DFT results

- Cd$_2$BaAs$_2$ (P$\bar{3}$m1): r2SCAN conventional cell volume 415.9 Å³, number of formula units Z 3, volume per atom 27.73 Å³
- TlCdF3 (Pm-3m): HSE06 (remark: doubtful: two programs disagree under PBEsol) conventional cell volume 88.68 Å³, number of formula units Z 1, volume per atom 17.74 Å³
- Al$_8$CuNiIr$_2$ (C222): PBEsol conventional cell volume 358.6 Å³, number of atoms in the cell 24
- Au$_2$Mo$_3$Ta (Amm2): r2SCAN conventional cell volume (Z = 2) 197.5 Å³